DFT results

## CaLa3 (space group P-6m2), on the lattice of CaY3
HSE12s results
remark: doubtful
mean Fermi speed: 2.299 10⁵ m/s

## Ca3LaAs3 (space group P213)
r2SCAN+rVV10 and r2SCAN results
maximum squared thickness-shear coupling factor: 1.1 %
highest e31,f under substrate clamping: 0.31 C m⁻²
maximum piezoelectric energy-harvesting figure of merit (FOM): 0.47 GPa

## LaAu8Al4 (space group I4/mmm)
r²SCAN results
La 5d orbital occupancy per atom: 2.3
mean energy of the filled lanthanum 5d states measured from the Fermi level: -3.29 eV
La 4f orbital occupancy per atom: 0.2
mean energy of the filled lanthanum 4f states measured from the Fermi level: -2.97 eV
Au 5d orbital occupancy per atom: 9.6
mean energy of the filled gold 5d states measured from the Fermi level: -5.06 eV

## Ba3W2O9(11-23) covered by Ag(111)
r2SCAN+rVV10 with HSE06 band edges results
remark: this method failed a lab check: a barrier's change between two metals on one substrate
n-type Schottky barrier: 1.36 eV
p-type Schottky barrier: 3.56 eV

## ordered CaS0.5Te0.5 (space group R-3m)
PET-OMAD-S (machine-learned potential) results
bulk modulus K: 49 GPa

## quaternary Heusler VCoRuSi
r²SCAN results
V 3d projected DOS at the Fermi level (states/eV per V atom): 0.62
Co 3d projected DOS at the Fermi level (states/eV per Co atom): 0.26
Ru 4d projected DOS at the Fermi level (states/eV per Ru atom): 0.21
Si 3p projected DOS at the Fermi level (states/eV per Si atom): 0.12

## AuNbS3 (space group P21/m)
r2SCAN+rVV10 results
shortest Au–S distance: 2.29 Å
shortest Nb–S distance: 2.48 Å

## sodium metathioborate (space group R-3c), phosphorus-on-sulfur substitution, site 18e at 0.88 0 0.25
HSE06 results
trap level Et − Ev (1+/0): 0.56 eV
trap depth Ec − Et (1+/0): 2.93 eV
trap level Et − Ev (0/1−): 1.04 eV
trap depth Ec − Et (0/1−): 2.45 eV

## R-3m SrCN2(01-12) on P63mc CdBr2(0001) [4H polytype]
r2SCAN+rVV10 with HSE06 band edges results
valence band discontinuity ΔEv (positive if higher in SrCN2): 2.92 eV
conduction band discontinuity ΔEc (positive if higher in SrCN2): 3.44 eV

## LuRuH4 (space group Ama2)
r²SCAN results
resistivity × MFP, worst axis: 257 ×10⁻¹⁶ Ω m²

## DyNiP (space group P63/mmc), (0001) surface, ending in half a plane of Dy over Ni
r²SCAN results
vertical relaxation of surface dysprosium (negative towards the centre of the slab): -0.35 Å

## (11-22)-oriented PtCd2In surface (space group P63/mmc)
RPBE results
surface formation energy: 0.56 J/m^2